compound & space group & system & method & adsorption energy of H by r2SCAN [eV] \\
\hline
Co$_5$Ir$_4$ intermetallic & I4/mmm & (301)-oriented surface & r2SCAN meta-GGA & -0.531 \\
scandium zirconium nitride Sc$_4$ZrN$_5$ & I4/m & (001)-oriented surface, slab: large & r2SCAN meta-GGA & 0.20 \\